First-principles data

crystal  symmetry  theory  formation energy [eV per atom]
Ni6Cu5As  Immm  r²SCAN  -0.02